Calculated properties

SnBe₂As₃ (space group Cc) / hybrid DFT (HSE06) / calculated E_gap with SO coupling: 0.00 eV
TeO glass (atomic ratio Te:O = 33.3:66.7), germanium-for-tellurium substitution, site average / hybrid DFT (HSE06) (remark: this method missed its lab check; a learned potential made the glass; only 2 of 6 sites gave a value) / vertical trap level above the valence band edge for q = -1 → 0: 0.30 eV / E_CBM − ε_vert(-1→0): 3.59 eV / vertical trap level above the valence band edge for q = -1 → -2: 3.30 eV / E_CBM − ε_vert(-1→-2): 0.59 eV / vertical trap level above the valence band edge for q = -2 → -1: 0.21 eV / E_CBM − ε_vert(-2→-1): 3.67 eV
Ga₃La₂Ge (space group Pmm2) / DFT (r2SCAN) / bulk modulus B: 75 GPa
Pt₂RhSc₈ (space group C2/m) / DFT (r2SCAN) / ΔHf: -0.77 eV atom⁻¹
InBa₃P₃ (space group Pnma) / r2SCAN+rVV10 shifted to the HSE06 gap / index of refraction for a-polarized light (589 nm): 3.48 / refractive index along the b axis at 589 nm: 3.29 / index of refraction for c-polarized light (589 nm): 3.48
Ba₁₁C₂N₁₀ (space group P4₂/mnm) / hybrid DFT (HSE06) / calculated energy gap: 1.19 eV
TaNiSr₂O₆ (space group Fm-3m) / r2SCAN+U / volume dependence of the magnetic moment, ∂ln m/∂ln V: 2.14 / bulk modulus: 159 GPa
EuGe2-type barium silicide, +0.75% isotropic strain within the (0001) plane / HSEsol / calculated energy gap: 0.00 eV; vs lab value: unstrained BaSi2 (orthorhombic BaSi2 type, Pnma): band gap = 1.3 eV (300 K, indirect)
tritin tetraoxide (space group P2₁/c) / hybrid DFT (HSE06) / calculated lowest direct bandgap: 2.76 eV
HgAsP (space group P3m1) / rVV10 / mean density of states in a window of roughly ±0.4 eV centred on EF: 0.049 states/eV per atom
MnHgTe₂ (space group P3m1) / DFT-PBEsol (remark: not the ground state) / atomic volume: 32.3 A^3/atom
K2Th2S5 (space group Cmce) / r2SCAN+rVV10 / average K Bader charge: 0.82 e / average Th Bader charge: 2.34 e / average S Bader charge: -1.26 e
Sr₂CuAs₂O₈ (space group C2/m), at T = 300 K / DFT (r2SCAN) / cutoff frequency for 50% of the phonon heat transport in 100 nm grains: 62 1/cm / cutoff frequency for 90% of the phonon heat transport in 100 nm grains: 410 1/cm
AlOsMoLi (space group F-43m), +1.2% isotropic strain within the (001) plane / PET-OMat-S (machine-learned potential) / lowest zone-centre optic mode frequency (negative when imaginary): 171.9 1/cm
Ta(110) in contact with Sr-terminated SrHfO₃(010) / r2SCAN+rVV10 / interfacial separation: 2.46 Å
Sn₃Rh₂NiSc₂La (space group Amm2) / DFT (r2SCAN) / ρλ figure of merit along the worst transport axis: 47.9 ×10⁻¹⁶ Ω m²
UDy₂Cs₃S₆ (space group C2/m) / r2SCAN+rVV10 / U local moment (4f moments not included): 2.59 μB
C₄H₁₄Br₂N₂ (space group P2₁/c) / r2SCAN+rVV10 shifted to the HSE06 gap / zero-frequency electronic refractive index: 1.65 / high-frequency dielectric constant ε∞: 2.73 / n(589 nm): 1.67 / long-wavelength birefringence: 0.021 / birefringence value (Δn) at λ = 589 nm: 0.022 / Abbe's number: 45
BaNi2As4 (space group Fddd) / DFT (r2SCAN) / atomic volume: 20.9 A^3/atom
C6H8N10O10 (space group P-1) / r2SCAN+rVV10 / dE_g/dP: -72.9 meV/GPa / calculated band gap volume deformation potential: 1.38 eV / calculated direct-gap volume deformation potential aV: 1.85 eV / bulk modulus: 18.9 GPa
CrBiSe₃ (space group P2₁/m), at T = 600 K / r2SCAN+rVV10 / median group velocity vg of the heat carriers in the most thermally resistive direction: 1.1 km s⁻¹ / median heat-carrier lifetime in the least thermally conductive direction: 68 ps
Zn₃Pm (space group P6₃/mmc) / DFT (r2SCAN) / relative width of the superconducting gap distribution on the Fermi surface (r2SCAN functional): 28 % / r2SCAN superconducting coherence length in the clean limit: 160 nm / London magnetic penetration depth of the defect-free crystal: 62 nm / r2SCAN-calculated λ × mean-squared phonon energy: 92 meV² / logarithmic average phonon frequency ω_log in r2SCAN: 7.5 meV
CdHgMg₂Se₄ (space group I-42m) / r2SCAN+rVV10 / ΔHf: -0.96 eV atom⁻¹
Au₄CuMg₂La (space group R-3m) / DFT (r2SCAN) / 5d-projected local density of states at the Fermi level per eV per lanthanum atom: 0.94 / 4f-projected local density of states at the Fermi level per eV per lanthanum atom: 0.088 / 3d-projected local density of states at the Fermi level per eV per copper atom: 0.076 / 5d-projected local density of states at the Fermi level per eV per gold atom: 0.060